Calculated properties

Sn4HgPt3Ba2 (No. 115) | HSEsol+SOC | volume of the conventional unit cell: 241.4 Å³ | number of formula units Z: 1 | volume per atom: 24.14 Å³
CuTbSi (No. 194) | GGA-PBEsol | volume of the conventional unit cell (Z = 2): 108.7 Å³ | volume per atom: 18.11 Å³
Nb3MnS6 (No. 182) | r²SCAN | volume of the conventional unit cell (Z = 2): 369.0 Å³
Zn3MgHg2Se6 (No. 1) | GGA-PBEsol | volume of the conventional unit cell (Z = 1): 300.3 Å³
α-GaLi5O4 | r²SCAN | volume of the conventional unit cell: 753.6 Å³ | number of formula units Z: 8 | volume per atom: 9.420 Å³
Ti6CN5 (No. 155) | GGA-PBEsol | volume of the conventional unit cell (hexagonal axes): 348.8 Å³ | number of atoms in the cell: 36
AlBe8RuCoSi (No. 160) | r²SCAN | volume of the conventional unit cell (hexagonal axes): 317.9 Å³ | number of atoms in the cell: 36
FeGdON (No. 29) | r²SCAN | volume of the conventional unit cell: 234.4 Å³ | number of formula units Z: 4 | volume per atom: 14.65 Å³
In3B2Sb5 (No. 12) | GGA-PBEsol | volume of the conventional unit cell: 471.1 Å³ | number of atoms in the cell: 20
Al2NiCa (No. 63) | GGA-PBEsol | volume of the conventional unit cell: 289.6 Å³ | number of atoms in the cell: 16
SnPbPAs (No. 160) | DFT-LDA | volume of the conventional unit cell (hexagonal axes): 339.6 Å³ | number of atoms in the cell: 12 | volume per atom: 28.30 Å³
OsMnF7 (No. 156) | r2SCAN+U | volume of the conventional unit cell (Z = 1): 146.5 Å³